DFT results

## Sn3Lu5 in P6_3/mcm, no. 193
r2SCAN+D3 results
unit cell volume: 411.5 Å³
number of formula units Z: 2

## B33 PtHf
revPBE+D3 results
unit cell volume: 145.9 Å³
number of formula units Z: 4
volume per atom: 18.24 Å³